Calculated properties

[r2SCAN] Ba₂₃PbB₈O₂₄P₈ in P3m1, (01-12) face: surface energy = 0.7 J m⁻²
[r2SCAN] ScHfSi4 in Amm2: ratio of absorption cross-section to particle volume for a small sphere suspended in water at wavelengths of 400 to 700 nm = 12 μm²/μm³, ratio of absorption cross-section to particle volume for a small sphere suspended in water at wavelengths of 700 to 1350 nm = 4.4 μm²/μm³